Calculated properties

Formula	Symmetry	System	Method	κ$_{ph}$ ∥ c (300 K, BTE, r2SCAN) [W m⁻¹ K⁻¹]
rhombohedral Mg$_{2}$SeS	No. 166	temperature: 300	r2SCAN+rVV10	6.06
trigonal hafnium selenide HfSe$_{2}$	No. 164	temperature: 300	r2SCAN+rVV10	2.21
tetragonal Mg$_{3}$Pb$_{4}$Tl$_{2}$Ge$_{4}$S$_{16}$	No. 122	temperature: 300	r²SCAN	0.33
RbK3PbGe3	P-43n	temperature: 300	r²SCAN	0.26